HSE06 predicts that the P(Si)-V(Ge) associate in zinc-blende Si0.5Ge0.5 (ordered alloy phase) (remark: P_Si–v_Ge(-2) can rearrange into a lower defect) has a net spin moment (charge -2) of 1 μB. r2SCAN + SOC predicts that negative charge carriers (e⁻) in tetragonal MgBeSn2P4 (I-4) has a Seebeck coefficient at 900 K (doping 1e+18 per cm³) of -681 μV/K, a Seebeck coefficient at 900 K (doping 1e+19 per cm³) of -484 μV/K, a Seebeck coefficient at 900 K (doping 1e+20 per cm³) of -298 μV/K and a Seebeck coefficient at 900 K (doping 1e+21 per cm³) of -147 μV/K. r2SCAN + SOC gives tetragonal Zr2FePtSb2 (I-42d) (remark: The undoped crystal's own electrons and holes change the coefficient by 10 μV/K or more up to 10¹⁸ per cm³ at 900 K, and the second set's often at heavier doping and lower temperature too. Those values hang on the gap, and on giving electrons and holes the same relaxation time. HSE06 gives these bands a gap of 1.54 eV) a undoped Seebeck coefficient (a, 600 K) of 277 μV/K, a undoped Seebeck coefficient (a, 900 K) of 141 μV/K, a undoped Seebeck coefficient (c, 600 K) of -828 μV/K and a undoped Seebeck coefficient (c, 900 K) of -585 μV/K. r2SCAN gives tetragonal Ti4NiZn5 (P4/mmm) a nearest neighbours (Ni–Zn) of 2.47 Å and a nearest neighbours (Ti–Zn) of 2.76 Å. LDA gives Rb2Pt (Fm-3m) a bulk modulus of 19 GPa. r2SCAN gives tetragonal Zr4PtSi (P4/mcc) an elastic constant (C11) of 202 GPa, an elastic constant (C12) of 122 GPa, an elastic constant (C13) of 89.5 GPa, an elastic constant (C33) of 228 GPa, an elastic constant (C44) of 53.5 GPa and an elastic constant (C66) of 33.3 GPa. r2SCAN gives Ca2Pt4Zn3Al (P-4m2) a bulk modulus of 110 GPa. r2SCAN gives orthorhombic Fe2CoPd5 (Pbam) a site moments (Fe) of 3.45 μB and a site moments (Co) of 2.13 μB. r2SCAN predicts that a (11-20)-oriented surface of rhombohedral Rh3PdIn4 (R-3m) (outermost layer Rh3PdIn4, subsurface Rh3PdIn4) has a surface energy of 1.03 J/m2. SG4 predicts that Cl(Te) (5-fold site) in orthorhombic Sc3Te4 (Cmmm) (1 out of 16) (remark: doubtful: it includes the strain energy of another functional's geometry) has a substitution energy of -0.08 eV. PBEsol on HSE06 bands + SOC predicts that negative charge carriers (e⁻) in trigonal LiNbO3 (remark: Along at least one direction, the mobility isn't converged; The power factor isn't converged with the carriers' mesh of wavevectors) has a conductivity mass at 300 K (a) of 1.7 m_e and a conductivity mass at 300 K (c) of 1.1 m_e. r2SCAN gives AuZnSb2 (Cm) an absorption of a small sphere in water (400 to 700 nm) of 9.8 μm²/μm³ and an absorption of a small sphere in water (700 to 1350 nm) of 4.3 μm²/μm³. G0W0+BSE gives tetragonal SnH8 (I-4m2) (under an applied pressure of 1 GPa) a binding energy of the lowest direct exciton of 0.946 eV, an energy of the lowest bright exciton of 7.824 eV and a refractive index at 589 nm with excitons of 1.642. r2SCAN+rVV10 predicts that tetragonal Ta2B(101)/hexagonal La(0001) has a work of separation of 3.12 J/m², a shortest distance across of 2.67 Å and a contact potential of 0.312 eV. r2SCAN predicts that HfZr2Co (Cmcm) has a net magnetic moment of 0.00 μB/atom. OFR2 predicts that tetragonal KCu4S3 (P4/mmm) (remark: doubtful: the average over energy may be far from the value at the Fermi level itself, and can even change the other way) has a density of states within about 0.2 eV of the Fermi level of 0.512 states/eV per atom. r2SCAN predicts that a (112)-oriented surface of orthorhombic ScC (Pnma) has a work function of 3.51 eV. r2SCAN+rVV10 predicts that orthorhombic BaPdSnBi (Cmcm) has an elastic constant (C11) of 82.8 GPa, an elastic constant (C12) of 37.3 GPa, an elastic constant (C13) of 30.7 GPa, an elastic constant (C22) of 92.6 GPa, an elastic constant (C23) of 52.2 GPa and an elastic constant (C33) of 103 GPa. r2SCAN+rVV10 shifted to the HSE06 gap gives hexagonal Cs2Pd3S4 (P63/mmc) a theoretical onset above band gap of 0.18 eV, an onset of direct absorption at 10 per μm of 2.77 eV, a direct absorption at 589 nm of 0.00 per μm and an efficiency of an ideal solar cell 0.5 μm thick by direct absorption of 10.8 %. r2SCAN predicts that triclinic CoNi4Pt7 (P-1) has a formation energy of -0.09 eV/atom. r2SCAN predicts that monoclinic BaAgAl (C2/m) has a states at the Fermi level of 0.61 per eV per atom. rev-vdW-DF2 predicts that trigonal SnTe2 (P-3m1) has a net magnetic moment of 0.00 μB/atom. r2SCAN+rVV10 shifted to the HSE06 gap predicts that monoclinic TlNp2Br6 (C2/m) has a theoretical onset above band gap of 0.07 eV, a direct absorption at 589 nm of 2.5 per μm and an efficiency of an ideal solar cell 0.5 μm thick by direct absorption of 28.2 %. r2SCAN+rVV10 predicts that monoclinic Sn3O4 (P21/c) has a formation energy of -1.65 eV/atom.